DFT results

1. Ti2V2Al [I4/mmm]: r2SCAN dip position in the reflection spectrum 430 nm, reflectivity at the bottom of the spectral dip 50 %
2. Y2Rh3Ga [R-3m]: r2SCAN ħω_p 3.9 eV, rms Fermi velocity √⟨v_F²⟩ 0.48 ×10⁶ m/s, logarithmic average phonon frequency ω_log 13 meV, Allen–Dynes root-mean-square phonon frequency ω2 15 meV, electron-phonon coupling constant λ times mean square phonon energy 75 meV², phonon energy at which the cumulative electron-phonon coupling λ(ω) reaches half its total 13 meV
3. ScPt2In2 [Pmmn]: r2SCAN plasma frequency 4.92 eV, root mean square (RMS) electron velocity on the Fermi surface 6.27 ×10⁵ m/s, λ × ρ0 13.5 ×10⁻¹⁶ Ω m², plasma frequency along the direction where it is lowest 3.33 eV, maximum plasma frequency 5.65 eV, product of bulk resistivity and mean free path (ρ0λ) along the optimal axis 10.7 ×10⁻¹⁶ Ω m²
4. Ca3Co16AlO32 [C2]: r²SCAN+U cell volume per atom 11 A^3/atom
5. GeO [Pmn2_1]: r²SCAN and r²SCAN+rVV10 (remark: signs depend on the cell's orientation) electro-optical coefficient r33 -4.32 pm/V, electro-optical coefficient r23 -3.06 pm/V, electro-optical coefficient r42 -2.49 pm/V, electro-optical coefficient r13 -0.92 pm/V, electro-optical coefficient r51 0.68 pm/V
6. La2Ni15In2 [R-3m]: r2SCAN ΔEf -0.1 eV/atom
7. Rb2AgInCl6 [R-3]: r²SCAN+rVV10 number of electrons in occupied 5p states per In atom 1.4, number of electrons in occupied 3p states per Cl atom 5.6, occupied Cl 3p band centre relative to the VBM -2.34 eV
8. MnGa2Cl8 [Pc]: r²SCAN+U+rVV10 me* 1.40 m_0
9. ordered MgTe0.5S0.5 [I-42d], (101) facet, top layer a half-occupied layer of Mg, then Te, from the bulk band edges: HSE06 CBM depth below vacuum 3.0 eV
10. ZrBi2 [C2/m]: r²SCAN+rVV10 (ρλ)_max (worst transport axis) 50.2 ×10⁻¹⁶ Ω m²
11. CaMn2Si4O12 [P1]: r²SCAN+U hull distance 51 meV atom⁻¹, crystal density 3.50 g/cm^3
12. Mg2PdPtH8 [C2/m]: HSE06 DOS within ~0.4 eV of EF 0.029 states/eV per atom
13. Ag3NbS4 [P-43m], at 300 K: r²SCAN+rVV10 ω at 50% κph accumulation 22 cm-1, ω at 90% κph accumulation 45 cm-1
14. GeVTe4 [Cmc21]: r²SCAN+rVV10 B0 28 GPa
15. CsVBr3 [P63/mmc], at 300 K: r²SCAN+U+rVV10 lattice component of thermal conductivity (κl) 1.0 W/(m K), isotopically pure lattice thermal conductivity 1.0 W/(m K), lattice thermal conductivity including grain-boundary scattering (100 nm grains) 0.94 W/(m K), thermal diffusivity due to phonons 0.81 mm²/s, constant-volume volumetric heat capacity ρc_v 1.29 MJ/(m³ K), heat-capacity-weighted relative anharmonic linewidth (% of phonon frequency) 3.2
16. TiCuAl2 [P4/mmm]: r2SCAN shortest Cu–Al distance 2.56 Å, shortest Ti–Al distance 2.81 Å